DFT results

At the SCAN+rVV10 level, FrNa2P (100) [#59] (slab thickness = 9.9 Å) shows a CBM depth below vacuum of 2.47 eV.
According to DFT (r2SCAN), In2AlNP2 [#156] has a D_calc of 4.546 g/cm^3, an average nearest-neighbor distance of 2.226 Å, a lattice constant a of 3.856 Å, a length of lattice vector c of 9.433 Å and a mean P-site bond distance (CN = 4) of 2.448 Å.
According to r2SCAN+rVV10, Mg2SnCl6 [P-31m] has an atomic volume of 24.2 Å³ per atom.
According to r2SCAN+rVV10, Cd2PCl [#122] has an in-plane (ab) electron effective mass of 0.17 m₀ and an electron mass parallel to the c-axis of 0.19 m₀.
At the r2SCAN+rVV10 level, CaRhSb2 [#160] shows an E_form of -0.71 eV/atom.
At the hybrid DFT (HSE06) level, BaFeAsO6 [#149] (remark: not the ground state) shows a m_e* of 1.24 m₀.
At the DFT (r2SCAN) level, CaPd2Sb2 [P4/nmm] shows an unscreened Drude plasma energy of 4.26 eV, a lowest principal unscreened plasma frequency of 3.69 eV, an energy of the lowest plasmon mode of 2.42 eV, a photon-energy span of the clear window above the plasmon of 0.00 eV, a −ε′/ε″ (633 nm) of 0.92 and a solar absorptivity of the opaque material of 38 %.
According to r2SCAN+rVV10, Y2MgSb4 [#115] has an ε_2 at 3 eV excluding the intraband (Drude) term of 13 and an ε_2 at 5 eV excluding the intraband (Drude) term of 9.4.
At the r2SCAN and HSE06 level, Rb2NbF6 [#164] shows an ε_∞ of 2.18, an ε_ion of 4.92, a refraction index of 1.48, a birefringence δ of 0.016, an optical reflectivity at photon energies below E_g of 0.037 and an α_e of 10.2 Å³ per formula unit.
According to DFT (r2SCAN), TiIrGa [P-62m] has a shortest Ir–Ga bond length of 2.56 Å and a shortest Ti–Ir bond length of 2.71 Å.
At the r2SCAN+rVV10 level, Pnma PtSi(100) on P63/mmc Ti2AlC(0001) shows an interface separation energy of 4.39 J/m^2, a minimum interfacial distance of 2.39 Å and a Φ(film) − Φ(substrate) of 0.32 eV.
At the HSE06 + spin-orbit coupling level, electrons in Sr2Bi2O7 [Imma] shows a highest power factor normalised by the relaxation time at room temperature of 2.3 ×10¹⁰ W/(m K² s), a highest power factor normalised by the relaxation time at 600 K of 6.3 ×10¹⁰ W/(m K² s) and a highest power factor normalised by the relaxation time at 900 K of 11 ×10¹⁰ W/(m K² s).
At the r2SCAN + spin-orbit coupling level, Zr4CoZn [#124] shows an orbital contribution to the Co magnetic moment with spins oriented along the a axis of 0.019 μ_B.
According to DFT (r2SCAN), ordered LaGa1.5Al1.5 [#6] has a density of states at the Fermi level of 0.30 per eV per atom.
At the DFT (r2SCAN) level, MgHgS2 [I-42d] (at 300 K) shows a cubic anharmonic force as a percentage of the harmonic force at classical thermal displacements of 25, a percentage contribution of four-phonon processes to the scattering of heat-carrying phonons of 33 and an off-diagonal contribution to lattice thermal conductivity in percent of 13.
According to SG4, BaRu2Sb2 [I4/mmm] has a D(E) averaged from about 0.2 eV below to about 0.2 eV above E_F of 0.399 states/eV per atom.
According to DFT (r2SCAN), ZrRh2Al5 [#139] has an E_form of -0.83 eV/atom.
At the r2SCAN+rVV10 level, FrBiCdCl6 [#149] shows an electron density-of-states effective mass of 1.8 m₀, a 300 K effective density of conduction-band states N_C of 5.9e+19 per cm³, an E_CB2 − E_CB1 of 0.17 eV, a hole mass of 25 m₀, a m_h* (DOS) of 17 m₀ and a N_v at room temperature of 1.7e+21 per cm³.
At the DFT (r2SCAN) level, AgAuZn3 [#62] shows an orbital-resolved DOS at E_F for Ag 4d (eV⁻¹ per Ag atom) of 0.036, an orbital-resolved DOS at E_F for Au 5d (eV⁻¹ per Au atom) of 0.059 and an orbital-resolved DOS at E_F for Zn 3d (eV⁻¹ per Zn atom) of 0.005.
According to r2SCAN+rVV10, C32H30CoN2O10 [#2] has a second-order elastic constant C44 of 6.0 GPa, a second-order elastic constant C55 of 3.5 GPa, a second-order elastic constant C66 of 6.3 GPa, a second-order elastic constant C14 of -1.3 GPa, a second-order elastic constant C15 of -1.8 GPa and a second-order elastic constant C16 of -1.1 GPa.
According to r2SCAN+U, MgFe2PtO6 [#146] has an E_form of -1.67 eV/atom.
At the r2SCAN+rVV10 level, lead phosphate (Pb3(PO4)2) [#15] shows an exfoliation energy normalised by in-plane area of 42.9 meV Å⁻², an E_exf per atom of 88 meV per atom and an exfoliation energy without layer relaxation of 51.9 meV Å⁻².
According to DFT (r2SCAN), Y3NS3 [Pnma] (at 300 K) has a 50% quantile of the κ_L-weighted phonon frequency distribution of 57 cm⁻¹ and a 90% quantile of the κ_L-weighted phonon frequency distribution of 175 cm⁻¹.
According to DFT (r2SCAN), ordered Al0.75Ga0.25O [#1] (under uniaxial strain of +2.4% in the [001] direction, other dimensions fixed) has a theoretical minimum direct band gap of 2.944 eV.